Calculated properties

CsYbBr3 in Pm-3m; r²SCAN+rVV10; unit cell volume (5 atoms) 180.5 Å³